rutile-type IrO2 (110) on cubic SrO (100); r2SCAN+rVV10 with HSE06 band edges (remark: this method failed a lab check: a barrier's change between two metals on one substrate); Ec − EF at the interface: 3.32 eV; EF − Ev at the interface: 1.45 eV
Cs3Sr2CaBr9 (P-3m1); r2SCAN+rVV10 shifted to the HSE06 gap; direct-transition absorption onset at α = 1 × 10⁴ cm⁻¹: 5.77 eV; calculated absorption onset relative to the band gap: 0.26 eV; direct-transition absorption onset at α = 10 × 10⁴ cm⁻¹: 6.41 eV; direct absorption coefficient at 589 nm: 0.00 per μm; limiting efficiency of a 0.5-micrometre-thick solar cell based on the direct absorption spectrum: 0.0 %
bilayer with PtSe2 on top of PtS2; HSE06 with r2SCAN's spin-orbit shift; calculated energy gap of PtS2: 2.62 eV; calculated energy gap of PtSe2: 1.74 eV
Ba1 Ca1 O4 (P-1), (110) face, O termination above O and BaCa, from the bulk band edges; hybrid DFT (HSE06); surface ionization potential (IP): 4.70 eV
Na3DyBi2S6 (C2/m); hybrid DFT (HSE06) (remark: 4f levels left out); calculated energy gap: 2.77 eV
Ir1 Mg3 Pd2 Y3 (P-62m); DFT (r2SCAN); Drude plasma frequency: 3.03 eV; square root of the mean-square Fermi velocity: 3.61 ×10⁵ m/s; ρλ: 20.8 ×10⁻¹⁶ Ω m²; smallest intraband plasma frequency: 2.52 eV; largest principal plasma frequency: 3.86 eV; ρ0λ along the best axis: 11.7 ×10⁻¹⁶ Ω m²
N2 Ti1 V1 (R-3m), under uniaxial strain of +2.4% in the [11-20] direction; DFT-PBEsol; atomic volume: 9.0 A^3/atom
In3 Mg3 Pd2 Rh1 (P-62m); DFT (r2SCAN); width of the hyperbolic region: 0.00 eV; interband ε2 averaged over 800–2500 nm: 36
Au3 Mg4 Rh1 (P4/mmm); DFT (r2SCAN); G-modulus: 42.7 GPa; Young's modulus: 112 GPa; Poisson's ratio ν: 0.31; ρ: 9.80 g/cc; bulk modulus: 100 GPa; A^U: 1.2
MnSc2O4 (Fd-3m); DFT (r2SCAN); K0: 158 GPa
Al1 Ca2 Ir2 (Immm); DFT (r2SCAN); ΔHf: -0.68 eV per atom
Yb2FeAl3 (R-3m); DFT (r2SCAN); D(EF): 0.77 per eV per atom